Compound, Space group, Case, Method, Computed band gap [eV], observed
Hf3Mo2Pd, Cmmm, -, HISS, 0.00, -
rhombohedral W2TiSi2C5, "R3m, no. 160", -, HSE12s+SOC, 0.00, -
rhombohedral PtNi2Ge4, "R-3m, no. 166", -, BEEF-vdW, 0.00, -
rhombohedral UCo3, "R-3m, no. 166", ε_biax = +3% in the (0001) plane, HSE06, 0.00, -
CaCoF6, P-1, -, r2SCAN+U, 2.20, -
tetragonal Cs5Ba4Ca10Sn5As4, "P4mm, no. 99", -, r2SCAN+rVV10, 0.00, -
CaC2-type barium dioxide, -, -, SCAN0, 4.82, -
Y2(SO4)3, R-3c, -, HSE06, 7.79, -
trigonal GeSiC2, "P3m1, no. 156", -, PBEsol, 0.00, -
monoclinic MnSnI4, "C2/m, no. 12", -, HSE06, 2.64, -
monoclinic Na2BiSnBr8, "P2/m, no. 10", -, HSE06, 0.76, -
trigonal BaTa2O6 (barium metatantalate), "P-31m, no. 162", -, LDA, 4.24, BaTa2O6 (orthorhombic): band gap 4.1 eV